Calculated properties

At the PBE0 level, CuBiO2 (space group P21/m) (-0.75% biaxial strain in the (001) plane) shows a calculated lowest direct bandgap of 2.858 eV.
At the r2SCAN0 level, ordered Mg<sub>0.5</sub>Hg<sub>0.5</sub>Se (space group C2/m, monoclinic) shows a calculated lowest direct bandgap of 3.068 eV.
According to HISS, Bi<sub>6</sub>Mg<sub>4</sub>O<sub>13</sub> (space group Amm2, orthorhombic) has a calculated lowest direct bandgap of 3.708 eV.
According to r²SCAN, RbYS2 (space group R-3m) (+2.4% shear strain between [11-20] and [0001]) has a calculated lowest direct bandgap of 3.368 eV.
At the M06-2X level, ordered Zn<sub>0.5</sub>Hg<sub>0.5</sub>S (space group Pmn2<sub>1</sub>, orthorhombic) (+0.75% isotropic strain within the (001) plane) shows a calculated lowest direct bandgap of 3.926 eV.
At the HSE06 level, CoFS (space group P3m1, trigonal) shows a calculated lowest direct bandgap of 3.349 eV.
At the mTASK level, CsO2Cl (space group Cmcm) (-3% biaxial strain in the (100) plane) shows a calculated lowest direct bandgap of 4.806 eV.
At the r²SCAN level, CdCl<sub>6</sub>Pb (space group R-3, rhombohedral) shows a calculated lowest direct bandgap of 1.337 eV.